1. In₃O₅ in #63: r²SCAN conventional cell volume 409.9 Å³, number of atoms in the cell 32
2. Cs₂Ba₂TiNb₂O₁₀ in #63: r²SCAN unit cell volume 1064 Å³, number of formula units Z 4, volume per atom 15.65 Å³